Calculated properties

formula & space group & system & method & phonon frequency at 50% of cumulative κ_lat (grain size 100 nm) [cm⁻¹] & phonon frequency at 90% of cumulative κ_lat (grain size 100 nm) [cm⁻¹] \\
\hline
In2Se5 & I4/m, #87 & absolute temperature 600 K & r²SCAN+rVV10 & 36 & 94 \\